First-principles data

CaAg2Ga6 (#71) by DFT-r2SCAN => bare Drude plasma energy 4.85 eV, smallest eigenvalue of the unscreened plasma frequency tensor 4.49 eV, lowest plasmon energy 13.03 eV, negative of the ratio of the real to the imaginary part of the permittivity at 633 nm 0.14, solar absorptance α_s (opaque) 37 %, visible light transmittance of a 10 nm film 16 %
LaRhBi2 (#139) by r2SCAN+rVV10 => bare Drude plasma energy 3.61 eV, smallest eigenvalue of the unscreened plasma frequency tensor 2.45 eV, lowest plasmon energy 13.18 eV, negative of the ratio of the real to the imaginary part of the permittivity at 633 nm 0.22, solar absorptance α_s (opaque) 41 %, visible light transmittance of a 10 nm film 33 %
CePd2Si2 (I4/mmm) by DFT-r2SCAN => bare Drude plasma energy 3.80 eV, smallest eigenvalue of the unscreened plasma frequency tensor 3.47 eV, lowest plasmon energy 14.71 eV, negative of the ratio of the real to the imaginary part of the permittivity at 633 nm 0.55, solar absorptance α_s (opaque) 41 %, visible light transmittance of a 10 nm film 41 %
K2Ag2Au (#71) by DFT-r2SCAN => bare Drude plasma energy 4.11 eV, smallest eigenvalue of the unscreened plasma frequency tensor 2.86 eV, lowest plasmon energy 6.37 eV, negative of the ratio of the real to the imaginary part of the permittivity at 633 nm 0.86, solar absorptance α_s (opaque) 48 %, visible light transmittance of a 10 nm film 55 %
ScNb2Mn3 (P4/mmm) by DFT-r2SCAN => bare Drude plasma energy 3.84 eV, smallest eigenvalue of the unscreened plasma frequency tensor 2.38 eV, lowest plasmon energy 13.79 eV, solar absorptance α_s (opaque) 45 %, visible light transmittance of a 10 nm film 27 %, hyperbolic window width 0.00 eV
Mg5Pd2 (#194) by DFT-r2SCAN => bare Drude plasma energy 4.96 eV, smallest eigenvalue of the unscreened plasma frequency tensor 4.40 eV, negative of the ratio of the real to the imaginary part of the permittivity at 633 nm 1.2, solar absorptance α_s (opaque) 22 %, visible light transmittance of a 10 nm film 31 %, absorptive part ε_2 of the interband dielectric function averaged from 800 to 2500 nm 42
Sr4CaMg5 (P4/mmm) by DFT-r2SCAN => bare Drude plasma energy 4.64 eV, smallest eigenvalue of the unscreened plasma frequency tensor 4.54 eV, lowest plasmon energy 9.31 eV, negative of the ratio of the real to the imaginary part of the permittivity at 633 nm 0.42, solar absorptance α_s (opaque) 34 %, visible light transmittance of a 10 nm film 38 %
Hf4Ag3Au (#99) by DFT-r2SCAN => bare Drude plasma energy 3.83 eV, smallest eigenvalue of the unscreened plasma frequency tensor 3.29 eV, lowest plasmon energy 11.99 eV, solar absorptance α_s (opaque) 47 %, visible light transmittance of a 10 nm film 19 %, hyperbolic window width 0.00 eV
Sr3ZnRhO6 (#167) by DFT-r2SCAN => bare Drude plasma energy 1.01 eV, smallest eigenvalue of the unscreened plasma frequency tensor 0.52 eV, lowest plasmon energy 0.94 eV, transparency bandwidth above the plasmon resonance 0.34 eV, solar absorptance α_s (opaque) 84 %, visible light transmittance of a 10 nm film 89 %
HfZr2Pt9 (#123) by DFT-r2SCAN => bare Drude plasma energy 2.24 eV, smallest eigenvalue of the unscreened plasma frequency tensor 2.17 eV, lowest plasmon energy 12.94 eV, solar absorptance α_s (opaque) 44 %, visible light transmittance of a 10 nm film 14 %, hyperbolic window width 0.00 eV
CaNi2Zn3 (#191) by DFT-r2SCAN => bare Drude plasma energy 5.65 eV, smallest eigenvalue of the unscreened plasma frequency tensor 4.50 eV, lowest plasmon energy 11.89 eV, negative of the ratio of the real to the imaginary part of the permittivity at 633 nm 0.14, solar absorptance α_s (opaque) 36 %, visible light transmittance of a 10 nm film 30 %
TaNiAs2 (#164) by DFT-r2SCAN => bare Drude plasma energy 5.12 eV, smallest eigenvalue of the unscreened plasma frequency tensor 4.80 eV, lowest plasmon energy 21.33 eV, solar absorptance α_s (opaque) 43 %, visible light transmittance of a 10 nm film 22 %, hyperbolic window width 0.00 eV
Sr2Ir3Ge (#166) by DFT-r2SCAN => bare Drude plasma energy 3.76 eV, smallest eigenvalue of the unscreened plasma frequency tensor 3.69 eV, lowest plasmon energy 12.94 eV, negative of the ratio of the real to the imaginary part of the permittivity at 633 nm 0.53, solar absorptance α_s (opaque) 35 %, visible light transmittance of a 10 nm film 24 %
Ba3Zn9Ga2 (#71) by DFT-r2SCAN => bare Drude plasma energy 3.40 eV, smallest eigenvalue of the unscreened plasma frequency tensor 2.09 eV, lowest plasmon energy 10.19 eV, negative of the ratio of the real to the imaginary part of the permittivity at 633 nm 0.39, solar absorptance α_s (opaque) 36 %, visible light transmittance of a 10 nm film 29 %
NbMnFeGa (#216) by DFT-r2SCAN => bare Drude plasma energy 2.91 eV, lowest plasmon energy 17.17 eV, solar absorptance α_s (opaque) 46 %, visible light transmittance of a 10 nm film 19 %, absorptive part ε_2 of the interband dielectric function averaged from 800 to 2500 nm 35
Ca2LaPt3 (#65) by DFT-r2SCAN => bare Drude plasma energy 4.79 eV, smallest eigenvalue of the unscreened plasma frequency tensor 4.74 eV, lowest plasmon energy 10.81 eV, negative of the ratio of the real to the imaginary part of the permittivity at 633 nm 0.29, solar absorptance α_s (opaque) 42 %, visible light transmittance of a 10 nm film 28 %
La12Ru6Bi (Im-3) by DFT-r2SCAN => bare Drude plasma energy 2.09 eV, lowest plasmon energy 10.70 eV, negative of the ratio of the real to the imaginary part of the permittivity at 633 nm 0.08, solar absorptance α_s (opaque) 42 %, visible light transmittance of a 10 nm film 21 %, absorptive part ε_2 of the interband dielectric function averaged from 800 to 2500 nm 36
SrLa3Al8 (#156) by DFT-r2SCAN => bare Drude plasma energy 3.17 eV, smallest eigenvalue of the unscreened plasma frequency tensor 3.11 eV, lowest plasmon energy 12.89 eV, negative of the ratio of the real to the imaginary part of the permittivity at 633 nm 0.15, solar absorptance α_s (opaque) 36 %, visible light transmittance of a 10 nm film 17 %
PtAsSe4 (#12) by r2SCAN+rVV10 => bare Drude plasma energy 2.47 eV, smallest eigenvalue of the unscreened plasma frequency tensor 1.54 eV, lowest plasmon energy 20.65 eV, onset of interband transitions 0.44 eV, solar absorptance α_s (opaque) 56 %, visible light transmittance of a 10 nm film 28 %
ordered CaIn0.2Ga0.8 (#123) by DFT-r2SCAN => bare Drude plasma energy 6.22 eV, smallest eigenvalue of the unscreened plasma frequency tensor 6.02 eV, lowest plasmon energy 11.30 eV, negative of the ratio of the real to the imaginary part of the permittivity at 633 nm 1.0, solar absorptance α_s (opaque) 31 %, visible light transmittance of a 10 nm film 41 %
Zr3Cu2Al4 (#12) by DFT-r2SCAN => bare Drude plasma energy 3.43 eV, smallest eigenvalue of the unscreened plasma frequency tensor 2.63 eV, lowest plasmon energy 15.96 eV, solar absorptance α_s (opaque) 49 %, visible light transmittance of a 10 nm film 29 %, hyperbolic window width 0.00 eV
NiPt2Ge3 (#12) by DFT-r2SCAN => bare Drude plasma energy 6.07 eV, smallest eigenvalue of the unscreened plasma frequency tensor 4.80 eV, lowest plasmon energy 18.10 eV, negative of the ratio of the real to the imaginary part of the permittivity at 633 nm 0.39, solar absorptance α_s (opaque) 34 %, visible light transmittance of a 10 nm film 29 %
Hf6MoZn5 (#65) by DFT-r2SCAN => bare Drude plasma energy 2.61 eV, smallest eigenvalue of the unscreened plasma frequency tensor 2.03 eV, lowest plasmon energy 16.64 eV, solar absorptance α_s (opaque) 46 %, visible light transmittance of a 10 nm film 18 %, hyperbolic window width 0.00 eV
YScRuIr (#216) by DFT-r2SCAN => bare Drude plasma energy 6.25 eV, lowest plasmon energy 12.61 eV, negative of the ratio of the real to the imaginary part of the permittivity at 633 nm 0.40, solar absorptance α_s (opaque) 41 %, visible light transmittance of a 10 nm film 41 %, absorptive part ε_2 of the interband dielectric function averaged from 800 to 2500 nm 26
Ca4Rh2Ag (#139) by DFT-r2SCAN => bare Drude plasma energy 4.28 eV, smallest eigenvalue of the unscreened plasma frequency tensor 4.00 eV, lowest plasmon energy 9.54 eV, negative of the ratio of the real to the imaginary part of the permittivity at 633 nm 0.55, solar absorptance α_s (opaque) 39 %, visible light transmittance of a 10 nm film 41 %
Mo6GaGe (#200) by DFT-r2SCAN => bare Drude plasma energy 5.14 eV, lowest plasmon energy 22.53 eV, solar absorptance α_s (opaque) 38 %, visible light transmittance of a 10 nm film 12 %, absorptive part ε_2 of the interband dielectric function averaged from 800 to 2500 nm 43
La2ScIr4As3 (P-4m2) by DFT-r2SCAN => bare Drude plasma energy 2.23 eV, smallest eigenvalue of the unscreened plasma frequency tensor 1.98 eV, lowest plasmon energy 15.10 eV, solar absorptance α_s (opaque) 54 %, visible light transmittance of a 10 nm film 29 %, hyperbolic window width 0.00 eV
BaMg4Sn2 (#136) by DFT-r2SCAN => bare Drude plasma energy 2.87 eV, smallest eigenvalue of the unscreened plasma frequency tensor 2.59 eV, lowest plasmon energy 11.18 eV, solar absorptance α_s (opaque) 42 %, visible light transmittance of a 10 nm film 19 %, hyperbolic window width 0.00 eV
HfCoRhPt (#47) by DFT-r2SCAN => bare Drude plasma energy 4.46 eV, smallest eigenvalue of the unscreened plasma frequency tensor 4.14 eV, lowest plasmon energy 9.29 eV, solar absorptance α_s (opaque) 46 %, visible light transmittance of a 10 nm film 16 %, hyperbolic window width 0.00 eV
Ca2Pt4InSb3 (#115) by DFT-r2SCAN => bare Drude plasma energy 4.80 eV, smallest eigenvalue of the unscreened plasma frequency tensor 4.54 eV, lowest plasmon energy 13.32 eV, negative of the ratio of the real to the imaginary part of the permittivity at 633 nm 0.35, solar absorptance α_s (opaque) 42 %, visible light transmittance of a 10 nm film 39 %